## Al3 As1 Se3 (Cm)
r2SCAN meta-GGA results
remark: signs depend on the cell's orientation
d11 coefficient for second-harmonic generation: 17.9 pm/V
d32 coefficient for second-harmonic generation: -11.1 pm/V
d13 coefficient for second-harmonic generation: -8.65 pm/V
d31 coefficient for second-harmonic generation: 7.45 pm/V
d33 coefficient for second-harmonic generation: 2.56 pm/V
d12 coefficient for second-harmonic generation: -2.17 pm/V

## Ba2 F5 O8 Si2 Y3 (Pba2)
r2SCAN meta-GGA results
remark: signs depend on the cell's orientation
d33 coefficient for second-harmonic generation: 0.88 pm/V
d32 coefficient for second-harmonic generation: -0.55 pm/V
d31 coefficient for second-harmonic generation: 0.15 pm/V

## Ba1 O6 Sn1 Te1 (P312)
r2SCAN meta-GGA results
remark: signs depend on the cell's orientation
d22 coefficient for second-harmonic generation: 0.36 pm/V

## ordered MgTe0.5Se0.5 (R3m)
r2SCAN meta-GGA results
remark: signs depend on the cell's orientation
d33 coefficient for second-harmonic generation: 7.32 pm/V
d22 coefficient for second-harmonic generation: -4.90 pm/V
d31 coefficient for second-harmonic generation: -3.78 pm/V

## Ba1 Mg1 O7 Te2 (Ama2)
r2SCAN meta-GGA results
remark: signs depend on the cell's orientation
d33 coefficient for second-harmonic generation: 7.16 pm/V
d31 coefficient for second-harmonic generation: -1.49 pm/V
d32 coefficient for second-harmonic generation: -1.29 pm/V

## 4H-tin(IV) selenide
r2SCAN meta-GGA results
remark: signs depend on the cell's orientation
d31 coefficient for second-harmonic generation: -47.6 pm/V
d33 coefficient for second-harmonic generation: -14.1 pm/V

## selenium (Se) (C2221)
r2SCAN meta-GGA results
remark: signs depend on the cell's orientation
d14 coefficient for second-harmonic generation: 39.9 pm/V

## ZnTiN2 (P3m1)
r2SCAN meta-GGA results
remark: signs depend on the cell's orientation
d33 coefficient for second-harmonic generation: 33.9 pm/V
d31 coefficient for second-harmonic generation: -21.5 pm/V
d22 coefficient for second-harmonic generation: 20.5 pm/V

## indium(III) sulfide (In2S3) (Imm2)
r2SCAN meta-GGA results
remark: signs depend on the cell's orientation
d31 coefficient for second-harmonic generation: -25.8 pm/V
d32 coefficient for second-harmonic generation: 20.6 pm/V
d33 coefficient for second-harmonic generation: -10.7 pm/V

## P2 S3 Se3 Sn1 (R3)
r2SCAN meta-GGA results
remark: signs depend on the cell's orientation
d22 coefficient for second-harmonic generation: 58.5 pm/V
d11 coefficient for second-harmonic generation: 38.5 pm/V
d33 coefficient for second-harmonic generation: -29.4 pm/V
d31 coefficient for second-harmonic generation: 3.88 pm/V